Computed values

r2SCAN gives IrRuY2 (space group Fm-3m) an ε′(633 nm) of -5.6 and an ε″(633 nm) of 8.5.
r2SCAN predicts that V4Y3SrO16 (space group P-4m2) has a volume dependence of the magnetic moment, ∂ln m/∂ln V of 0.40 and a bulk modulus of elasticity of 119 GPa.
r²SCAN+rVV10 gives the In4CdSb4S(510) surface (space group Cm) a specific surface energy of 0.5 J m-2.
r2SCAN gives InZn (space group Pm-3m) a shortest Zn–In bond length of 3.00 Å.
HSE06 predicts that MoWNbO9 (space group P3m1) has a max. atomic spin moment ms of 0.320 μ_B.
r2SCAN predicts that the interface of Ge on Si0.25Ge0.75(001) (remark: the alloy is an ordered stand-in) has a valence band offset Ev(Ge) − Ev(Si0.25Ge0.75) of 0.20 eV and a conduction band offset Ec(Ge) − Ec(Si0.25Ge0.75) of 0.07 eV.
r2SCAN predicts that Ga5N2As2Sb (space group R3m) has an a-axis length of 3.742 Å, a lattice constant c of 46.91 Å, a ρ_calc of 5.676 g cm⁻³, an average nearest-neighbor distance of 2.200 Å and a shortest nearest-neighbor distance of 1.939 Å.
r²SCAN shifted to the HSE06 gap gives PaCaNa2F8 (space group I-4m2) a static index of refraction (electronic only) of 1.46, a clamped-ion dielectric permittivity ε(∞) of 2.14, a refractive index at 589 nm of 1.47, a birefringence in the long-wavelength limit of 0.014, a 589 nm birefringence of 0.016 and an Abbe no. of 90.
r²SCAN+SOC gives valence-band holes in Sn3TeS8 (space group R-3m) (remark: The undoped crystal's own electrons and holes change the coefficient by 10 μV/K or more up to 10¹⁹ per cm³ at 600 K and up to 10¹⁹ at 900 K, and the second set's often at heavier doping and lower temperature too. Those values, of which some even have their sign reversed, hang on the gap, and on giving electrons and holes the same relaxation time. r2SCAN usually makes a gap too narrow. HSE06 gives these bands a gap of 0.96 eV) a Seebeck coefficient at 600 K and a carrier concentration of 1e+18 cm⁻³ of 254 μV/K, a Seebeck coefficient at 600 K and a carrier concentration of 1e+19 cm⁻³ of 493 μV/K, a Seebeck coefficient at 600 K and a carrier concentration of 1e+20 cm⁻³ of 305 μV/K and a Seebeck coefficient at 600 K and a carrier concentration of 1e+21 cm⁻³ of 109 μV/K.
r²SCAN+rVV10 predicts that tetragonal RbN3(001) deposited on orthorhombic Zn2SnO4(001) [spinel (100)] has an ideal work of separation of 1.05 J m-2, a shortest interatomic distance across the interface of 2.30 Å and an interfacial dipole shift of -2.96 eV.
r2SCAN predicts that Sn2Ga2CaSr (space group P6_3/mmc) has an ε′(633 nm) of 16 and an ε″(633 nm) of 33.
r2SCAN gives Fe3V2Ge2 (space group R3m) (temp. 600 K) a third-order anharmonic force in classically sampled thermal configurations as a percent of the harmonic force of 17, a percentage of the inverse lifetime of heat-carrying phonons due to four-phonon collisions of 6 and a percentage of κ_lat carried by phonon coherences of 3.
r2SCAN predicts that the (110) surface of Ca12Ag5In (space group Immm) has a specific surface energy of 0.6 J m-2.
r2SCAN predicts that InTi2HfB (space group P4/mmm) has a net spin moment of 0.0 μ_B/atom.
mBJ predicts that SrBiO3 (space group C2/m) has a threshold energy for strong absorption (10 per micrometer) of 1.528 eV, a reflectance at 589 nm of 23.06 %, a refractive index at 589 nm of 1.300, a k (589 nm) of 1.212, a refractive index at 193 nm of 2.124 and a k (193 nm) of 0.766.
r2SCAN gives Yb2In (space group Pnma) a R at λ = 450 nm of 57 %, a R at λ = 550 nm of 57 %, a R at λ = 633 nm of 58 % and a R at λ = 650 nm of 57 %.
r2SCAN predicts that BiCa3O6 (space group R-3) has a net spin moment of 0.1 μ_B/atom.
MACE-MPA-0 (machine-learned potential) gives Nb2BiTe3 (space group P-3m1) (remark: doubtful: it includes the strain energy of another functional's geometry) an E_form of 0.0 eV atom⁻¹.
MS-PBEl predicts that Y3As2Bi (space group P-3m1) (P3m1 order with 33% unlike pairs) has a calculated band gap of 0.0 eV.
r2SCAN gives Pd2Ni2Ti3P4 (space group Pm) a DOS(EF) of 0.24 per eV per atom.
r2SCAN predicts that CuAg2GeS4 (space group Pmn2_1) has a plasma energy ħω_p of 1.88 eV, an rms Fermi velocity ⟨v_F²⟩^(1/2) of 2.08 ×10⁵ m/s, a ρ·λ of 30.2 ×10⁻¹⁶ Ω m², a min. plasma freq. of 1.67 eV, a Drude plasma energy (maximum over directions) of 2.12 eV and a figure of merit ρλ along the optimal transport axis of 23.7 ×10⁻¹⁶ Ω m².
r2SCAN gives Ca4MgNb3N8 (space group R-3m) a shear modulus G of 139 GPa, a Young's modulus of elasticity of 334 GPa, a Poisson's ratio of 0.20, a ρ_calc of 4.91 g cm⁻³, a bulk modulus of elasticity of 186 GPa and an elastic anisotropy (universal index) of 0.02.
r2SCAN predicts that Zn2Cu2Sr (space group C2/c) has a N_4d(EF) of Sr in states/(eV·Sr atom) of 0.63, a N_3d(EF) of Cu in states/(eV·Cu atom) of 0.077 and a N_3d(EF) of Zn in states/(eV·Zn atom) of 0.007.
r2SCAN gives BiSO4F (space group Pnma) a principal EFG component Vzz at the Bi site of -15.3 ×10²¹ V/m², an EFG asymmetry (Bi) of 0.08, a Bi quadrupolar coupling constant CQ (absolute value) of 156 MHz, a frequency of the uppermost Bi NQR line of 26.0 MHz, a principal EFG component Vzz at the S site of -1.76 ×10²¹ V/m² and an EFG asymmetry (S) of 0.80.